La3Ni4As4 (Immm) was studied in the RPA on the rivals' mixture (on r2SCAN's orbitals), where its energy above the rivals' mixture by the RPA equals 7 meV per atom.